Computed values

According to r2SCAN shifted to the HSE06 gap, TiPO4F (space group C2/c) has an E_onset (direct absorption, α = 1/μm) of 4.48 eV, a computed excess of the optical onset over the energy gap of 0.18 eV, an E_onset (direct absorption, α = 10/μm) of 4.61 eV, an absorption coefficient at 589 nm from direct transitions of 0.00 per μm and an ideal PCE at 0.5 μm absorber thickness (direct transitions only) of 0.0 %.

At the r2SCAN shifted to the HSE06 gap level, β-VAgO3 (space group Cm) shows an E_onset (direct absorption, α = 1/μm) of 2.98 eV, a computed excess of the optical onset over the energy gap of 0.13 eV, an E_onset (direct absorption, α = 10/μm) of 3.31 eV, an absorption coefficient at 589 nm from direct transitions of 0.00 per μm and an ideal PCE at 0.5 μm absorber thickness (direct transitions only) of 4.8 %.

According to r2SCAN+rVV10 shifted to the HSE06 gap, Rb2MnGeS4 (space group Fddd) has an E_onset (direct absorption, α = 1/μm) of 3.32 eV, a computed excess of the optical onset over the energy gap of 0.21 eV, an E_onset (direct absorption, α = 10/μm) of 4.18 eV, an absorption coefficient at 589 nm from direct transitions of 0.00 per μm and an ideal PCE at 0.5 μm absorber thickness (direct transitions only) of 2.0 %.